First-principles data

Calculations on W2MnKO8 (#15) with r²SCAN yield a formation energy per atom of -2.27 eV per atom.

Calculations on a L10 MnPt(110)/orthorhombic InSbS3(001) stack with r2SCAN+rVV10 yield a shortest interatomic distance across the interface of 2.35 Å and an interface dipole potential of -0.07 eV.